Calculated properties

Ti4CN3 (No. 123); r2SCAN; conventional cell volume (Z = 1): 77.05 Å³